Q: What does r2SCAN meta-GGA give for CdGeO3 (space group R-3c)?
A: The mass per unit volume is 7.458 g/cm3, the average nearest-neighbor distance ⟨d<sub>NN</sub>⟩ is 1.972 angstrom, the a-axis lattice constant is 5.274 angstrom, the lattice parameter c is 12.93 angstrom and the mean Cd-site bond distance (CN = 3) is 2.205 angstrom.
In the lab, CdGeO3 (diopside type, C2/c) shows a density of 5.7 g/cm³ (direct density measurement).

Q: What does r2SCAN meta-GGA give for RbMnN<sub>2</sub> (space group Cmce)?
A: The ΔH<sub>f</sub> is -0.36 eV atom⁻¹.

Task: estimate the r2SCAN meta-GGA result for VFeCo (space group I4mm).
Answer: principal EFG component V<sub>zz</sub> at the V site 0.43 ×10²¹ V/m², EFG asymmetry parameter η at the V site 0.00, magnitude of the V quadrupole coupling constant 0.540 MHz, highest pure quadrupole resonance frequency of vanadium 0.116 MHz, principal EFG component V<sub>zz</sub> at the Fe site -1.06 ×10²¹ V/m² and EFG asymmetry parameter η at the Fe site 0.00

Task: estimate the r2SCAN meta-GGA result for Ti7MoN8 (space group Fm-3m) (remark: In frozen waves, with the same functional and other k-points, the mode nearest to the one at 48i cm⁻¹ lies at 81i, so that frequency is doubtful).
Answer: dω_max/dP 3.3 cm-1/GPa, Grüneisen parameter of the highest-frequency mode 1.60, lowest Grüneisen parameter among modes from 50 cm-1 upward 1.39 and B 304 GPa

Task: estimate the r²SCAN shifted to the HSE06 gap result for Y<sub>2</sub>GeTaN<sub>5</sub> (space group Cmc2<sub>1</sub>).
Answer: calculated absorption onset relative to the band gap 0.57 eV, direct absorption onset at α = 10 μm⁻¹ 2.73 eV, direct contribution to the absorption coefficient at 589 nm 4.7 per μm and ideal PCE at 0.5 μm absorber thickness (direct transitions only) 19.1 %

Task: estimate the r2SCAN meta-GGA result for dolomite-type BaB<sub>2</sub>TiO<sub>6</sub>.
Answer: ΔH<sub>f</sub> -3.05 eV atom⁻¹

Q: What does r2SCAN meta-GGA give for Zr20Si13 (space group P2/m)?
A: The ΔH<sub>f</sub> is -0.86 eV atom⁻¹.

Q: What does r²SCAN+rVV10 give for an InGaO<sub>3</sub> (0001)/MgB<sub>9</sub>N (0001) stack?
A: The interface separation energy is 2.49 J/m², the shortest interatomic distance across the interface is 1.42 angstrom and the interfacial dipole shift is 1.37 eV.

Q: What does DFT-LDA give for RhB (space group P63/mmc)?
A: The electronic density of states near the Fermi level (within about 0.2 eV) is 0.131 states/eV per atom.

Task: estimate the r2SCAN meta-GGA result for Ge (100) covered by Zr<sub>3</sub>Au.
Answer: interfacial energy -0.30 J/m²

Task: estimate the r2SCAN meta-GGA result for a crystalline Mo<sub>3</sub>HfN<sub>4</sub>/amorphous ZrO<sub>2</sub> stack (remark: a learned potential made the glass; this method failed its lab check).
Answer: effective work function 3.593 eV

Task: estimate the r²SCAN+rVV10 result for the interface between Cu<sub>3</sub>Au (111) and LaAlO<sub>3</sub> (11−20) (remark: this method failed a lab check: a work of adhesion's change between two substrates).
Answer: work of interfacial separation per unit area 1.11 J/m², work of adhesion (lesser of the work of separation and twice the metal surface energy) 1.11 J/m² and contact angle 108 degrees

Task: estimate the PET-MAD-S 1.6 (machine-learned potential) result for Ga<sub>5</sub>N<sub>2</sub>P<sub>3</sub> (space group R3m).
Answer: lowest zone-center optical phonon frequency (negative if imaginary) 62.98 cm⁻¹

Task: estimate the HSE06 + SOC result for electron transport in Y<sub>4</sub>C<sub>7</sub> (space group P2<sub>1</sub>/c).
Answer: maximum PF/τ at 300 K 4.3 ×10¹⁰ W/(m K² s), maximum PF/τ at 600 K 12 ×10¹⁰ W/(m K² s) and maximum PF/τ at 900 K 24 ×10¹⁰ W/(m K² s)

Q: What does r²SCAN + SOC give for holes in SiSe2 (space group P21/c)?
A: The S at carrier concentration 1e+18 cm⁻³ and T = 900 K is 805 μV/K, the S at carrier concentration 1e+19 cm⁻³ and T = 900 K is 607 μV/K, the S at carrier concentration 1e+20 cm⁻³ and T = 900 K is 408 μV/K and the S at carrier concentration 1e+21 cm⁻³ and T = 900 K is 210 μV/K.

Q: What does r2SCAN meta-GGA give for Ba<sub>2</sub>Au<sub>7</sub>In (space group P-4m2)?
A: The cell volume per atom is 24.8 Å3/atom.